MgPd5 in Cmmm (-1.2% biaxial strain in the (001) plane) was studied in PBEsol, where its lowest zone-centre optic mode frequency (negative when imaginary) equals 123.7 cm^-1.
Within HSE06, Hf4IrZn3 in Pmmm is found to have a lowest zone-centre optic mode frequency (negative when imaginary) of 47.11 cm^-1.
Within MACE-MPA-0 (machine-learned potential), CuIr2Zn in P4mm (+1.5% strain applied along the [100] axis) is found to have a lowest zone-centre optic mode frequency (negative when imaginary) of 106.1 cm^-1.
F4KMgTl in I4mm was studied in SevenNet-l3i5 (machine-learned potential), where its lowest zone-centre optic mode frequency (negative when imaginary) equals 61.95 cm^-1.